{"formula": "Ba5Ca4Mg2", "sg": "Pbam", "xc": "DFT (r2SCAN)", "cell volume V (22 atoms) [Å³]": 1102}
{"formula": "HfMoN2F2", "sg": "P-4m2", "xc": "SevenNet-l3i5 (machine-learned potential)", "conventional cell volume (Z = 1) [Å³]": 73.29}
{"formula": "Al", "sg": "P6/mmm", "xc": "DFT (PBEsol)", "conventional cell volume [Å³]": 50.75, "number of atoms in the cell": 3}
{"formula": "Ca3HfSnO7", "sg": "Pmc21", "xc": "DFT (r2SCAN)", "conventional cell volume [Å³]": 632.2, "number of atoms in the cell": 48, "volume per atom [Å³]": 13.17}
{"formula": "Ca3Al2S6", "sg": "R3", "xc": "r²SCAN+rVV10", "cell volume V (hexagonal axes, 33 atoms) [Å³]": 804.4}
{"formula": "Ti3PdPt2Ge3", "sg": "P3m1", "xc": "r²SCAN+rVV10", "cell volume V (Z = 1) [Å³]": 155.6}
{"formula": "zincblende GaSb", "sg": "F-43m", "xc": "optB88-vdW", "volume of the unit cell [Å³]": 238.7, "number of atoms in the cell": 8}
{"formula": "VWO5", "sg": "P-1", "xc": "r²SCAN+U", "volume of the conventional unit cell (14 atoms) [Å³]": 180.5}
{"formula": "Fe2Pd4Ni5", "sg": "C2/m", "xc": "DFT (PBEsol)", "unit-cell volume (22 atoms) [Å³]": 268.6}
{"formula": "SrPbCu2P2", "sg": "P-3m1", "xc": "DFT (PBEsol)", "conventional cell volume [Å³]": 118.1, "number of formula units Z": 1, "volume per atom [Å³]": 19.69}
{"formula": "Cs2Ba3(P2O7)2", "sg": "P212121", "xc": "optB88-vdW", "unit cell volume [Å³]": 1624, "number of atoms in the cell": 92, "volume per atom [Å³]": 17.65}
{"formula": "HfGeSe3", "sg": "R-3", "xc": "r²SCAN+rVV10", "unit cell volume (hexagonal axes, 30 atoms) [Å³]": 744.6, "volume per atom [Å³]": 24.82}
{"formula": "CrVO4-type TiSiO4", "xc": "hybrid DFT (HSE06)", "unit-cell volume [Å³]": 261.8, "number of formula units Z": 4, "volume per atom [Å³]": 10.91}
{"formula": "cubic SiP2O7", "sg": "Pa-3", "xc": "rev-vdW-DF2", "cell volume V [Å³]": 454.0, "number of formula units Z": 4}
{"formula": "ZrC", "sg": "P6/mmm", "xc": "DFT (PBEsol)", "unit cell volume [Å³]": 79.52, "number of formula units Z": 3, "volume per atom [Å³]": 13.25}
{"formula": "HfZr7C4P", "sg": "R3m", "xc": "hybrid DFT (HSE06)", "cell volume (hexagonal axes, 39 atoms) [Å³]": 664.7, "volume per atom [Å³]": 17.04}